Calculated properties

MoMn₈Ru₃ in #156; DFT-r2SCAN; density of states at the Fermi energy: 0.81 per eV per atom
thulium in #225; DFT-r2SCAN; density of states at the Fermi energy: 1.49 per eV per atom
Mn₂PdCuSb₂ in #160; DFT-r2SCAN; density of states at the Fermi energy: 0.19 per eV per atom
TiPd4Pt3 in Immm; DFT-r2SCAN; density of states at the Fermi energy: 0.74 per eV per atom